Calculated properties

* SrTiO3 [R3m]: rigid-ion Morse (force field) unit cell volume (hexagonal axes, 15 atoms) 181.1 Å³, volume per atom 12.07 Å³
* NiIrBeB [P3m1]: r2SCAN meta-GGA unit cell volume 40.04 Å³, number of atoms in the cell 4
* Sr2FeOsO6 [P-1]: PBE+U unit cell volume 262.2 Å³, number of formula units Z 2, volume per atom 13.11 Å³
* SnGe2S3 [P4/mmm]: SevenNet-0 (machine-learned potential) unit cell volume 264.8 Å³, number of formula units Z 2
* KGaO2 [I-42d]: r2SCAN meta-GGA unit cell volume (16 atoms) 241.1 Å³
* Ca3FeO4 [Pmmm]: r2SCAN meta-GGA unit cell volume (Z = 1) 105.7 Å³, volume per atom 13.21 Å³
* CoCuTi2 [Imm2]: r2SCAN meta-GGA unit cell volume 108.6 Å³, number of formula units Z 2
* NbCuP2 [I-42d]: r2SCAN meta-GGA unit cell volume (16 atoms) 319.2 Å³
* K3LiGe2Si2 [Pnma]: r2SCAN meta-GGA unit cell volume 926.7 Å³, number of atoms in the cell 32
* W4BTe [I-4m2]: PET-MAD-S 1.6 (machine-learned potential) unit cell volume 203.0 Å³, number of atoms in the cell 12
* AuSc4SeS2 [P2/m]: r2SCAN meta-GGA unit cell volume (8 atoms) 154.3 Å³
* alpha-Ti [P63/mmc]: PET-OMAD-S (machine-learned potential) unit cell volume 33.42 Å³, number of atoms in the cell 2